DFT results

LaTl3S3 in R-3 was studied in r2SCAN, where its electronic permittivity by r2SCAN equals 6.99.